Calculated properties

With r²SCAN, we obtain for Zr4InSnC2 (space group P-6m2) an energy above the convex hull of 0.0 meV/atom, a cohesion energy of 6.32 eV per atom, an electronic density of states at the Fermi level N(EF) of 0.33 per eV per atom, a γ_band of 6.16 mJ/(mol K²), a crystallographic density Dx of 7.08 g/cm^3 and a ΔEf with SOC of -0.861 eV per atom.
With r²SCAN, we obtain for IrNiY3 (space group C2/m) an energy above the convex hull of 32 meV/atom, a cohesion energy of 5.40 eV per atom, an electronic density of states at the Fermi level N(EF) of 0.81 per eV per atom, a γ_band of 9.50 mJ/(mol K²), a crystallographic density Dx of 7.44 g/cm^3 and a ΔEf with SOC of -0.569 eV per atom.
Calculations on Rh2Y2Ca (space group P4/mbm) with r²SCAN yield an energy above the convex hull of 74 meV/atom, a cohesion energy of 4.87 eV per atom, an electronic density of states at the Fermi level N(EF) of 0.57 per eV per atom, a γ_band of 6.75 mJ/(mol K²) and a crystallographic density Dx of 6.16 g/cm^3.
With r²SCAN, we obtain for Ir2RhCo2 (space group P-3m1) an energy above the convex hull of 45 meV/atom, a cohesion energy of 5.80 eV per atom, an electronic density of states at the Fermi level N(EF) of 0.99 per eV per atom, a γ_band of 11.65 mJ/(mol K²), a crystallographic density Dx of 15.53 g/cm^3 and a ΔEf with SOC of 0.018 eV per atom.
Calculations on Sr3Pd3Ga2 (space group Pnma) with r²SCAN yield an energy above the convex hull of 0.0 meV/atom, a cohesion energy of 3.64 eV per atom, an electronic density of states at the Fermi level N(EF) of 0.34 per eV per atom, a γ_band of 6.40 mJ/(mol K²) and a crystallographic density Dx of 6.12 g/cm^3.
Calculations on Ag3SeF8 (space group C222) with r²SCAN yield an energy above the convex hull of 112 meV/atom, a cohesion energy of 2.88 eV per atom, an electronic density of states at the Fermi level N(EF) of 0.50 per eV per atom, a γ_band of 14.0 mJ/(mol K²) and a crystallographic density Dx of 4.37 g/cm^3.
Calculations on LaNi2SnSb (space group P4/nmm) with r²SCAN yield an energy above the convex hull of 109 meV/atom, a cohesion energy of 4.42 eV per atom, an electronic density of states at the Fermi level N(EF) of 0.69 per eV per atom, a γ_band of 8.10 mJ/(mol K²), a crystallographic density Dx of 8.08 g/cm^3 and a ΔEf with SOC of -0.611 eV per atom.
Calculations on RuPdBa2O6 (space group I4/m) with r²SCAN yield an energy above the convex hull of 66 meV/atom, a cohesion energy of 4.96 eV per atom, an electronic density of states at the Fermi level N(EF) of 0.32 per eV per atom, a γ_band of 7.6 mJ/(mol K²) and a crystallographic density Dx of 6.87 g/cm^3.